DFT results

Mo3Co2NiSi3 in No. 156 by DFT (LDA) → unit-cell volume 123.7 Å³, number of atoms in the cell 9
ZrSiO4 in Cm by DFT-PBEsol → volume of the unit cell 280.9 Å³, number of atoms in the cell 12, volume per atom 23.41 Å³
FeNi2Ge in No. 225 by MACE-MPA-0 (machine-learned potential) → unit cell volume (Z = 4) 194.2 Å³
MgYNiCu in No. 216 by DFT-PBEsol → unit cell volume (16 atoms) 271.7 Å³
Rh2Co in No. 12 by DFT-PBEsol → unit cell volume (12 atoms) 152.2 Å³
C12H22O4 in No. 2 by r2SCAN+rVV10 → unit cell volume (76 atoms) 579.9 Å³
Cu2CdSiSTe3 in Cm by SevenNet-0 (machine-learned potential) → cell volume V (16 atoms) 419.1 Å³
cobalt distannide (CoSn2) in No. 140 by PET-OMat-S (machine-learned potential) → unit cell volume 223.1 Å³, number of formula units Z 4, volume per atom 18.59 Å³
HfTiSi3Ge in Cm by DFT-r2SCAN → cell volume (24 atoms) 374.9 Å³, volume per atom 15.62 Å³
ZrTaAu8 in Cmmm by DFT-r2SCAN → cell volume V 359.0 Å³, number of formula units Z 2
HfPtSe2Te2 in No. 12 by vdW-DF2 → cell volume V 353.2 Å³, number of formula units Z 2, volume per atom 29.43 Å³
Zn2MoO4(SeO3) in No. 4 by BEEF-vdW → conventional cell volume (22 atoms) 340.8 Å³
ZrW2VC4 in No. 12 by DFT-PBEsol → cell volume (Z = 2) 167.9 Å³
WTa in Cmmm by DFT-PBEsol → cell volume (Z = 2) 66.08 Å³, volume per atom 16.52 Å³
Re2AlGaSi2 in No. 99 by DFT-r2SCAN → cell volume 81.21 Å³, number of formula units Z 1
MgZnSn2O6 in R3 by DFT-r2SCAN → unit cell volume (hexagonal axes) 340.4 Å³, number of formula units Z 3, volume per atom 11.35 Å³